KLiBeO<sub>2</sub> [No. 15] | r2SCAN meta-GGA | unit cell volume: 202.8 Å³ | number of atoms in the cell: 20
TaNbN<sub>2</sub> [No. 44] | DFT (PBEsol) | unit-cell volume: 85.07 Å³ | number of formula units Z: 2 | volume per atom: 10.63 Å³
CsTlBe2V2O8 [P-3m1] | r2SCAN+rVV10 | cell volume: 198.2 Å³ | number of atoms in the cell: 14
TiMo<sub>3</sub>N<sub>2</sub> [No. 44] | PET-OMat-S (machine-learned potential) | unit cell volume (12 atoms): 145.6 Å³
ZrTiN2I2 [Pmm2] | PET-OMAD-S+D3(BJ) (machine-learned potential) | cell volume: 124.2 Å³ | number of formula units Z: 1
Ag<sub>2</sub>Al<sub>2</sub>Se<sub>3</sub>S [No. 5] | HSE06 hybrid DFT | unit cell volume: 382.2 Å³ | number of formula units Z: 2
VCoNiSi<sub>3</sub> [No. 160] | MACE-MPA-0 (machine-learned potential) | cell volume (hexagonal axes, Z = 3): 242.5 Å³
KI [No. 225] | PW91 | unit cell volume: 368.9 Å³ | number of formula units Z: 4 | volume per atom: 46.11 Å³
Ga<sub>3</sub>Al<sub>3</sub>P<sub>4</sub>As<sub>2</sub> [No. 25] | DFT-LDA | cell volume (Z = 1): 248.1 Å³
CdZn<sub>2</sub>WAs<sub>4</sub> [No. 121] | vdW-DF2 | unit cell volume (16 atoms): 435.8 Å³
WNiAl<sub>2</sub> [No. 225] | r2SCAN meta-GGA | volume of the unit cell (Z = 4): 217.5 Å³
Sr<sub>2</sub>MgSe<sub>3</sub> [No. 164] | DFT-LDA | volume of the conventional unit cell: 153.5 Å³ | number of formula units Z: 1
Na<sub>2</sub>MnSnSe<sub>4</sub> [No. 82] | DFT (PBEsol) | volume of the conventional unit cell (16 atoms): 450.0 Å³
SnSSe [No. 8] | PET-OMat-S+D3(BJ) (machine-learned potential) | unit cell volume (Z = 6): 438.0 Å³
NaAgSi2O3Se2 [P2] | r2SCAN meta-GGA | cell volume: 374.0 Å³ | number of formula units Z: 2
Ta<sub>2</sub>V<sub>2</sub>C<sub>3</sub> [No. 2] | DFT (PBEsol) | unit cell volume: 77.86 Å³ | number of atoms in the cell: 7 | volume per atom: 11.12 Å³
wurtzite AlP | DFT (PBEsol) | conventional cell volume: 81.87 Å³ | number of formula units Z: 2 | volume per atom: 20.47 Å³
Cs<sub>3</sub>AsO<sub>4</sub> [No. 44] | HSE06 hybrid DFT | cell volume: 392.0 Å³ | number of atoms in the cell: 16 | volume per atom: 24.50 Å³
NaLi5Ba3Fe3Al3As8P [Pmmn] | DFT (PBEsol) | cell volume V: 931.7 Å³ | number of formula units Z: 2
CdPbSe2 [P4mm] | DFT-LDA | cell volume V: 104.2 Å³ | number of atoms in the cell: 4
PbLaO<sub>2</sub>F [No. 11] | r2SCANh | cell volume V: 197.6 Å³ | number of formula units Z: 2
Zr<sub>4</sub>PtGa [No. 97] | HSE06 hybrid DFT | unit cell volume: 242.6 Å³ | number of formula units Z: 2
WRu<sub>3</sub>B<sub>8</sub> [No. 25] | r2SCAN meta-GGA | volume of the conventional unit cell: 108.0 Å³ | number of formula units Z: 1
Ti<sub>4</sub>MnRh<sub>3</sub> [No. 123] | r2SCAN meta-GGA | unit cell volume: 114.0 Å³ | number of atoms in the cell: 8